Computed values

hexagonal barium manganese trioxide (BaMnO<sub>3</sub>) (P-6m2, no. 187) by r2SCAN with spin–orbit coupling → MAE/V -0.21 MJ/m³, magnetic anisotropy energy (MAE) -0.085 meV per magnetic atom
orthorhombic Fr<sub>2</sub>FeS<sub>2</sub> (Ibam, no. 72) by r2SCAN with spin–orbit coupling → MAE/V 0.020 MJ/m³, magnetic anisotropy energy (MAE) 0.020 meV per magnetic atom, spin magnetisation 0.29 T